Calculated properties

Q: What does HISS+SOC give for Sc6As2PSe3 (C2/m)?
A: The unit cell volume (Z = 2) is 475.3 Å³.

Task: estimate the PBEsol result for Nb3W (Immm, No. 71).
Answer: volume of the conventional unit cell 135.6 Å³ and number of atoms in the cell 8

Q: What does r2SCAN give for Cr4ZrN5 (R-3m)?
A: The unit cell volume (hexagonal axes) is 285.9 Å³ and the number of formula units Z is 3.

Task: estimate the MACE-MPA-0 (machine-learned potential) result for MgZn5S3Se3 (Pm).
Answer: unit cell volume (12 atoms) 269.7 Å³

Q: What does PET-MAD-S 1.6 (machine-learned potential) give for MoPt4 (I4/m, No. 87)?
A: The volume of the conventional unit cell (Z = 2) is 152.2 Å³.

Task: estimate the r2SCAN result for Sc5Si2Sb2 (Cmce, No. 64).
Answer: volume of the unit cell 774.4 Å³, number of formula units Z 4 and volume per atom 21.51 Å³

Task: estimate the MACE-MPA-0 (machine-learned potential) result for wurtzite ZnTe (P63mc).
Answer: conventional cell volume (4 atoms) 119.7 Å³

Task: estimate the r2SCAN+U result for MgHfBr6 (R3, No. 146).
Answer: cell volume (hexagonal axes, Z = 3) 761.8 Å³